DFT results

Al2SeS (P-6m2) by PBE+D3(BJ) (remark: doubtful) => unit cell volume (8 atoms) 183.2 Å³, volume per atom 22.90 Å³
LiCuInF6 (P42nm) by r2SCAN+U => unit cell volume (18 atoms) 211.5 Å³
Cr12O17 (C2) by r2SCAN+U => conventional cell volume 580.0 Å³, number of formula units Z 2
Y2Rh2Zn (Immm) by PET-OMat-S (machine-learned potential) => cell volume V 201.4 Å³, number of atoms in the cell 10
Zr2AsTe (P63/mmc) by r2SCAN => conventional cell volume 181.8 Å³, number of formula units Z 2
PdPt4Se8 (R-3m) by r2SCAN => volume of the conventional unit cell (hexagonal axes, 39 atoms) 877.5 Å³
HfTa2W3 (P-3m1) by PET-OMat-S (machine-learned potential) => cell volume V 104.9 Å³, number of formula units Z 1
V2Mo2O11 (Imm2) by r2SCAN+rVV10 => unit cell volume 367.5 Å³, number of formula units Z 2
Ca2NiO3Br (P4/nmm) by r2SCAN+U+rVV10 => volume of the conventional unit cell (Z = 2) 206.5 Å³
C2/c FeSiO3 clinopyroxene by r2SCAN+U => unit cell volume 446.4 Å³, number of atoms in the cell 40
In4Ge3 (R-3m) by PBEsol => unit cell volume (hexagonal axes, Z = 3) 499.8 Å³
Zr2SnO2 (I4/mmm) by r2SCAN => unit cell volume (Z = 2) 159.8 Å³
NbRhCu4 (F-43m) by HSE12 => unit cell volume 305.6 Å³, number of atoms in the cell 24, volume per atom 12.73 Å³
LiNaZnS2 (C2/c) by r2SCAN => cell volume (Z = 4) 435.8 Å³
LaFBrI (R3m) by SevenNet-l3i5+D3(BJ) (machine-learned potential) => conventional cell volume (hexagonal axes, 12 atoms) 343.8 Å³
Li3IrH6 (Pnma) by r2SCAN => unit cell volume 341.2 Å³, number of formula units Z 4
CdHgZn2S4 (Cm) by r2SCAN => conventional cell volume (16 atoms) 359.5 Å³
Zn2SSe (R3m) by PBEsol => unit cell volume (hexagonal axes, 12 atoms) 248.6 Å³, volume per atom 20.72 Å³
ScPd6Sn2 (P-62m) by r2SCAN-L => unit cell volume 154.1 Å³, number of atoms in the cell 9, volume per atom 17.12 Å³
Ti2In2N (P-3m1) by r2SCAN+rVV10 => unit cell volume 80.80 Å³, number of formula units Z 1
U2Re (C2/m) by r2SCAN => unit cell volume (12 atoms) 222.1 Å³
Y2CoNiSn4 (Pm) by r2SCAN => volume of the unit cell 176.3 Å³, number of formula units Z 1
HfTaAg (P4/nmm) by PBEsol => unit cell volume (6 atoms) 110.1 Å³
PtAlSn (F-43m) by r2SCAN-L => cell volume 237.4 Å³, number of atoms in the cell 12, volume per atom 19.79 Å³
orthorhombic BaSi2O5 by r2SCAN+rVV10 => volume of the conventional unit cell 474.9 Å³, number of formula units Z 4
Mg2AlSi2N5 (P1) by r2SCAN => volume of the conventional unit cell 210.6 Å³, number of formula units Z 2
Cu2CdTiS2Se2 (Fmm2) by HSE06 => cell volume 703.0 Å³, number of formula units Z 4
HfTi2Pt4Sb4 (Ama2) by PET-OMat-S (machine-learned potential) => cell volume (Z = 4) 979.6 Å³, volume per atom 22.26 Å³
HfSnTe4 (P-3m1) by r2SCAN+D3(BJ) => volume of the conventional unit cell (12 atoms) 382.5 Å³
rock-salt ZrN (Fm-3m) by PBEsol => cell volume V 94.30 Å³, number of formula units Z 4
MnP-type NiSi (Pnma) by PET-OMAD-S (machine-learned potential) => volume of the conventional unit cell 94.61 Å³, number of formula units Z 4
K6OCl4 (R-3c) by r2SCAN+rVV10 => unit cell volume (hexagonal axes) 1843 Å³, number of atoms in the cell 66